Simulation summary

Task: estimate the DFT (r2SCAN) result for TiIr$_{2}$Zn in Fm$\bar{3}$m.
Answer: unit cell volume 224.8 Å³ and number of atoms in the cell 16